r2SCAN+rVV10 predicts that ZrSnF6 (space group P2/c) has a Zr 4d electron count per atom (filled states) of 1.5, a centroid of the occupied Zr 4d PDOS (E_VBM = 0) of -5.22 eV, a Sn 5s electron count per atom (filled states) of 1.8, a centroid of the occupied Sn 5s PDOS (E_VBM = 0) of -2.69 eV, a Sn 5p electron count per atom (filled states) of 0.7 and a centroid of the occupied Sn 5p PDOS (E_VBM = 0) of -4.26 eV.

r2SCAN+rVV10 gives PbY2Br2 (space group R-3m) a Br 4p electron count per atom (filled states) of 5.4 and a centroid of the occupied Br 4p PDOS (E_VBM = 0) of -5.06 eV.

r²SCAN gives PtGeS (space group Pca21) a S 3p electron count per atom (filled states) of 4.5 and a centroid of the occupied S 3p PDOS (E_VBM = 0) of -3.79 eV.

r²SCAN gives alpha-quartz-type gallium(III) arsenate (space group P3121) an As 4p electron count per atom (filled states) of 1.1, a centroid of the occupied As 4p PDOS (E_VBM = 0) of -4.24 eV, an O 2p electron count per atom (filled states) of 4.9 and a centroid of the occupied O 2p PDOS (E_VBM = 0) of -1.88 eV.

r²SCAN predicts that K2TiMo3O12 (space group R-3m) has an O 2p electron count per atom (filled states) of 4.8 and a centroid of the occupied O 2p PDOS (E_VBM = 0) of -2.18 eV.

r2SCAN+rVV10 gives LaSeCl (space group Pnma) a La 5d electron count per atom (filled states) of 1.6, a La 4f electron count per atom (filled states) of 0.2, a centroid of the occupied La 4f PDOS (E_VBM = 0) of -1.83 eV, a Se 4p electron count per atom (filled states) of 4.7, a centroid of the occupied Se 4p PDOS (E_VBM = 0) of -1.41 eV and a Cl 3p electron count per atom (filled states) of 5.4.

r2SCAN+U predicts that Ac2NpO5 (space group C2/c) has a Np 5f electron count per atom (filled states) of 3.8, a centroid of the occupied Np 5f PDOS (E_VBM = 0) of -1.00 eV, an O 2p electron count per atom (filled states) of 4.7 and a centroid of the occupied O 2p PDOS (E_VBM = 0) of -3.14 eV.

r²SCAN gives Pd2ZrSb (space group P63/mmc) a Sb 5p electron count per atom (filled states) of 3.6 and an occupied Sb 5p band centre relative to E_F of -3.91 eV.

r2SCAN+U gives BaAg2CuF6 (space group P21/c) a F 2p electron count per atom (filled states) of 5.8 and a centroid of the occupied F 2p PDOS (E_VBM = 0) of -3.80 eV.

r²SCAN gives Rb4AuSb (space group C2/c) a Sb 5p electron count per atom (filled states) of 4.7 and a centroid of the occupied Sb 5p PDOS (E_VBM = 0) of -0.37 eV.

r²SCAN predicts that YPd4GaAl2 (space group R-3m) has an Y 4d electron count per atom (filled states) of 1.8, an occupied Y 4d band centre relative to E_F of -2.15 eV, a Pd 4d electron count per atom (filled states) of 9.3, an occupied Pd 4d band centre relative to E_F of -3.79 eV, a Ga 4s electron count per atom (filled states) of 1.1 and an occupied Ga 4s band centre relative to E_F of -7.67 eV.

r2SCAN+rVV10 gives CsLiTl2Br8 (space group R32) a Cs 5p electron count per atom (filled states) of 6.0, a centroid of the occupied Cs 5p PDOS (E_VBM = 0) of -6.67 eV, a Tl 6s electron count per atom (filled states) of 1.1, a centroid of the occupied Tl 6s PDOS (E_VBM = 0) of -5.92 eV, a Tl 6p electron count per atom (filled states) of 1.4 and a Br 4p electron count per atom (filled states) of 5.4.

r2SCAN+rVV10 predicts that Ba8Bi3PBr4 (space group R-3m) has a P 3p electron count per atom (filled states) of 5.0, a centroid of the occupied P 3p PDOS (E_VBM = 0) of -0.83 eV, a Br 4p electron count per atom (filled states) of 5.8 and a centroid of the occupied Br 4p PDOS (E_VBM = 0) of -4.56 eV.

r²SCAN gives K2(OH)Br (space group P21/m) a K 3p electron count per atom (filled states) of 6.0, a centroid of the occupied K 3p PDOS (E_VBM = 0) of -11.82 eV, an O 2p electron count per atom (filled states) of 5.2, a centroid of the occupied O 2p PDOS (E_VBM = 0) of -0.97 eV, a H 1s electron count per atom (filled states) of 0.3 and a centroid of the occupied H 1s PDOS (E_VBM = 0) of -3.85 eV.

r²SCAN gives AgCrHfSe4 (space group Imma) an Ag 4d electron count per atom (filled states) of 9.8, a centroid of the occupied Ag 4d PDOS (E_VBM = 0) of -3.65 eV, a Cr 3d electron count per atom (filled states) of 4.7, a centroid of the occupied Cr 3d PDOS (E_VBM = 0) of -2.35 eV, a Hf 5d electron count per atom (filled states) of 2.5 and a Se 4p electron count per atom (filled states) of 4.7.

r2SCAN+rVV10 gives Na2CuAuTe2 (space group P-6m2) a Te 5p electron count per atom (filled states) of 4.9 and an occupied Te 5p band centre relative to E_F of -3.51 eV.

r²SCAN predicts that LiAm2RuO6 (space group P21/c) has an O 2p electron count per atom (filled states) of 4.8 and a centroid of the occupied O 2p PDOS (E_VBM = 0) of -3.92 eV.

r2SCAN+rVV10 predicts that Y4N3 (space group R-3m) has an Y 4d electron count per atom (filled states) of 1.6, an occupied Y 4d band centre relative to E_F of -2.99 eV, a N 2p electron count per atom (filled states) of 4.1 and an occupied N 2p band centre relative to E_F of -3.72 eV.

r2SCAN+rVV10 gives rubidium thiocyanate (RbSCN) (space group Pnma) a Rb 4p electron count per atom (filled states) of 6.0, a centroid of the occupied Rb 4p PDOS (E_VBM = 0) of -9.34 eV, a C 2p electron count per atom (filled states) of 2.1, a centroid of the occupied C 2p PDOS (E_VBM = 0) of -3.62 eV, a N 2p electron count per atom (filled states) of 3.8 and a centroid of the occupied N 2p PDOS (E_VBM = 0) of -2.82 eV.

r2SCAN+rVV10 predicts that Y8P3Te3S (space group R-3m) has an Y 4d electron count per atom (filled states) of 2.1, a P 3p electron count per atom (filled states) of 3.9, an occupied P 3p band centre relative to E_F of -3.43 eV, a Te 5s electron count per atom (filled states) of 1.6, an occupied Te 5s band centre relative to E_F of -12.46 eV and a Te 5p electron count per atom (filled states) of 4.5.

r2SCAN+rVV10 predicts that KCuHgBr4 (space group P21/m) has a Br 4p electron count per atom (filled states) of 5.6 and a centroid of the occupied Br 4p PDOS (E_VBM = 0) of -2.34 eV.

r²SCAN gives Sc4TeSe (space group P21/m) a Sc 3d electron count per atom (filled states) of 2.0, an occupied Sc 3d band centre relative to E_F of -1.59 eV, a Te 5s electron count per atom (filled states) of 1.7, an occupied Te 5s band centre relative to E_F of -12.94 eV, a Te 5p electron count per atom (filled states) of 4.6 and an occupied Te 5p band centre relative to E_F of -4.66 eV.

r²SCAN gives Nb2Se (space group C2/m) a Nb 4d electron count per atom (filled states) of 4.2, an occupied Nb 4d band centre relative to E_F of -2.32 eV, a Se 4p electron count per atom (filled states) of 4.3 and an occupied Se 4p band centre relative to E_F of -4.99 eV.

r²SCAN gives Mg3Rh2In7 (space group C2/c) a Rh 4d electron count per atom (filled states) of 8.6, an occupied Rh 4d band centre relative to E_F of -2.66 eV, an In 5s electron count per atom (filled states) of 1.2, an occupied In 5s band centre relative to E_F of -5.91 eV, an In 5p electron count per atom (filled states) of 2.3 and an occupied In 5p band centre relative to E_F of -3.34 eV.

r2SCAN+U predicts that AlVWO6 (space group P-31c) has an Al 3p electron count per atom (filled states) of 0.6, a centroid of the occupied Al 3p PDOS (E_VBM = 0) of -5.43 eV, a V 3d electron count per atom (filled states) of 3.0, a centroid of the occupied V 3d PDOS (E_VBM = 0) of -1.91 eV, a W 5d electron count per atom (filled states) of 2.9 and a centroid of the occupied W 5d PDOS (E_VBM = 0) of -5.72 eV.

r²SCAN gives Ho(CH3ON)2(HCO2)3 (space group C2) a C 2p electron count per atom (filled states) of 2.0, a centroid of the occupied C 2p PDOS (E_VBM = 0) of -5.61 eV, an O 2p electron count per atom (filled states) of 4.7 and a centroid of the occupied O 2p PDOS (E_VBM = 0) of -2.75 eV.

r²SCAN gives Pd3Cu6Au (space group P21/m) a Pd 4d electron count per atom (filled states) of 9.5, an occupied Pd 4d band centre relative to E_F of -2.71 eV, a Cu 3d electron count per atom (filled states) of 9.8, an occupied Cu 3d band centre relative to E_F of -2.38 eV, an Au 5d electron count per atom (filled states) of 9.7 and an occupied Au 5d band centre relative to E_F of -4.91 eV.

r²SCAN predicts that Pd5Al2Si (space group Pbam) has a Pd 4d electron count per atom (filled states) of 9.3, an occupied Pd 4d band centre relative to E_F of -3.86 eV, an Al 3p electron count per atom (filled states) of 2.1, an occupied Al 3p band centre relative to E_F of -4.19 eV, a Si 3p electron count per atom (filled states) of 2.7 and an occupied Si 3p band centre relative to E_F of -4.78 eV.

r²SCAN gives Sc2CoGa8 (space group P4/mmm) a Ga 4p electron count per atom (filled states) of 2.1 and an occupied Ga 4p band centre relative to E_F of -3.99 eV.

r2SCAN+U gives Rb2KNp2O7 (space group P-1) a Rb 4p electron count per atom (filled states) of 5.9, a centroid of the occupied Rb 4p PDOS (E_VBM = 0) of -10.31 eV, a K 3p electron count per atom (filled states) of 6.0, a centroid of the occupied K 3p PDOS (E_VBM = 0) of -12.80 eV, a Np 6d electron count per atom (filled states) of 1.6 and a centroid of the occupied Np 6d PDOS (E_VBM = 0) of -3.85 eV.

r²SCAN predicts that Ni2GeSe3 (space group Imm2) has a Ni 3d electron count per atom (filled states) of 8.8, an occupied Ni 3d band centre relative to E_F of -1.69 eV, a Ge 4s electron count per atom (filled states) of 1.6, an occupied Ge 4s band centre relative to E_F of -8.77 eV, a Ge 4p electron count per atom (filled states) of 2.2 and a Se 4p electron count per atom (filled states) of 4.5.

r²SCAN predicts that TmPtAs (space group P63/mmc) has an As 4p electron count per atom (filled states) of 3.8 and an occupied As 4p band centre relative to E_F of -4.07 eV.